Computed values

Task: estimate the r2SCAN, harmonic result for cotunnite-type zirconium oxide (ZrO2) (#62).
Answer: ratio of the lowest phonon gap's upper edge to its lower (1 if there is no gap) by r2SCAN 1, zero-point energy by r2SCAN 71.5 meV per atom and vibrational entropy at 298 K by r2SCAN 49.8 J/(mol K)
In experiments on ZrO2 (phase not stated), the standard entropy is 50.4 J/(mol K) (298 K).

Task: estimate the r2SCAN meta-GGA result for Y2PdCu3Ga4 (#115).
Answer: energy above hull 21 meV/atom, cohesive energy 4.11 eV/atom, states at Fermi level 0.47 per eV per atom, unenhanced Sommerfeld coefficient 11.2 mJ/(mol K²) and density 7.31 g/cm³

Q: What does r2SCAN+rVV10 give for CuAuIn2Te4 (#121)?
A: The energy above hull is 25 meV/atom, the cohesive energy is 3.19 eV/atom, the states at Fermi level is 0.002 per eV per atom, the unenhanced Sommerfeld coefficient is 0.048 mJ/(mol K²), the density is 6.65 g/cm³ and the formation energy with spin-orbit coupling is -0.277 eV/atom.

Q: What does PBEsol+DMFT give for Ir2PtNi (#119) ((001)-plane biaxial strain: +0.75%)?
A: The electronic heat capacity coefficient γ is 15.092 mJ/(mol K²).

Q: What does r2SCAN meta-GGA give for Na2U2SiO8F2 (#141)?
A: The vibrational entropy (50 K) is 38 J/(mol K), the vibrational entropy (100 K) is 114 J/(mol K), the vibrational entropy (200 K) is 253 J/(mol K), the vibrational entropy (298 K) is 360 J/(mol K), the vibrational entropy (600 K) is 585 J/(mol K) and the vibrational entropy (1000 K) is 765 J/(mol K).

Task: estimate the r2SCAN meta-GGA result for Ca5Ga2Ge5 (#12).
Answer: energy above hull 115 meV/atom, cohesive energy 3.53 eV/atom, states at Fermi level 0.32 per eV per atom, unenhanced Sommerfeld coefficient 9.1 mJ/(mol K²) and density 4.09 g/cm³

Task: estimate the r2SCAN meta-GGA result for CaRh3Ge6 (#63).
Answer: energy above hull 113 meV/atom, cohesive energy 4.60 eV/atom, states at Fermi level 0.32 per eV per atom, unenhanced Sommerfeld coefficient 7.5 mJ/(mol K²) and density 7.17 g/cm³

Q: What does r2SCAN meta-GGA give for Zr4IrZn3 (#47)?
A: The energy above hull is 44 meV/atom, the cohesive energy is 4.75 eV/atom, the states at Fermi level is 0.54 per eV per atom, the unenhanced Sommerfeld coefficient is 10.24 mJ/(mol K²), the density is 8.59 g/cm³ and the formation energy with spin-orbit coupling is -0.464 eV/atom.